TlAsO2 (space group Cc) by r2SCAN+rVV10 → mean atomic volume 18 Å^3/atom